| Crystal | Space group | System | Method | Remark | Result |
|---|---|---|---|---|---|
| cubic boron arsenide | F-43m | - | r2SCAN with spin–orbit coupling | - | intrinsic thermopower at 900 K -56 μV/K |
| RuRhZnSb | F-43m | - | r2SCAN meta-GGA | - | small-sphere absorption in water over the 400–700 nm range 15 μm²/μm³; small-sphere absorption in water over the 700–1350 nm range 5.7 μm²/μm³ |
| tetragonal Zr2CuH2 | I4/mmm | - | HISS | doubtful: it relaxed to a cell whose proportions differ from the given one's by over 8% | atomic volume 12.4 Å^3/atom |
| InAl5N4As2 | R3 | - | TM | - | atomic volume 15.7 Å^3/atom |
| trigonal Mg2ZnO3 | P-3m1 | n-type carriers | HSE06 with spin–orbit coupling | - | Seebeck coefficient at 900 K and a carrier concentration of 1e+18 cm⁻³ -496 μV/K; Seebeck coefficient at 900 K and a carrier concentration of 1e+19 cm⁻³ -300 μV/K; Seebeck coefficient at 900 K and a carrier concentration of 1e+20 cm⁻³ -126 μV/K |
| monoclinic magnesium niobate | P21/c | for T = 600 K | r2SCAN meta-GGA | - | phonon frequency below which 50% of the heat is carried 73 1/cm; phonon frequency below which 90% of the heat is carried 297 1/cm |
| In8PAs7 | Cm | S substituting for As (site 4 of 7), 1 in 21 | DFT-LDA | doubtful: it includes the strain energy of another functional's geometry | ΔE_sub -0.39 eV |
| monoclinic Bi3ScTi3O12 | Pc | - | r2SCAN meta-GGA | - | B/G 1.75; longitudinal wave velocity 5.05 km/s; transverse sound velocity 2.88 km/s; average speed of sound 3.20 km/s; θ_D 411 K; minimum lattice thermal conductivity κ_min 1.1 W m-1 K-1 |
| Pb6CdSTe6 | R3m | -1% biaxial strain in the (0001) plane | r2SCAN meta-GGA | - | atomic volume 32.3 Å^3/atom |
| CsBaTiF6 | Imma | - | r2SCAN+U shifted to the HSE06 gap | - | n_∞ 1.49; high-frequency dielectric constant 2.23; n(589 nm) 1.50; birefringence in the long-wavelength limit 0.026; 589 nm birefringence 0.027; Abbe number 72 |
| Y6Sb2Te3S | C2/m | - | r2SCAN+rVV10 | - | single-crystal elastic constant C46 -11.3 GPa |
| Mg3TeSe2 | Cc | - | r2SCAN+rVV10 | - | density ρ 3.51 g/cm^3; energy relative to the most stable decomposition products 27 meV atom⁻¹; cohesive energy per atom 3.52 eV/atom |
| triclinic TlInGe2Cl8 | P-1 | - | r2SCAN+rVV10 | - | mean Bader atomic volume of thallium 31.1 Å³; mean Bader atomic volume of indium 14.2 Å³; mean Bader atomic volume of germanium 21.6 Å³; mean Bader atomic volume of chlorine 29.6 Å³ |
| orthorhombic BaCuSn2 | Cmcm | - | r2SCAN meta-GGA | - | number of electrons in occupied 5p states per Ba atom 6.0; E_F-referenced center of mass of the occupied Ba 5p partial DOS -13.55 eV; number of electrons in occupied 3d states per Cu atom 9.8; E_F-referenced center of mass of the occupied Cu 3d partial DOS -3.06 eV; number of electrons in occupied 5s states per Sn atom 1.6; E_F-referenced center of mass of the occupied Sn 5s partial DOS -7.17 eV |
| In2Al | P4/mmm | - | r2SCAN meta-GGA | doubtful | average Fermi velocity 9.962 10⁵ m/s |
| cubic MnPt2Ga | Fm-3m | - | OFR2 | - | atomic volume 14.5 Å^3/atom |